Computed values

crystal & symmetry & theory & HSE06 mean phonon frequency ⟨ω⟩ [cm-1] & ZPE (HSE06) [meV atom⁻¹] & minimum phonon frequency over cell-doubling q-points from HSE06 (negative values denote imaginary frequencies) [cm-1] & highest phonon frequency calculated with HSE06 [cm-1] \\
\hline
monocalcium aluminate & P2$_{1}$/m, No. 11 & harmonic phonons in HSE06 (as a correction to r²SCAN's) & 444.2 & 82.6 & 74 & 849 \\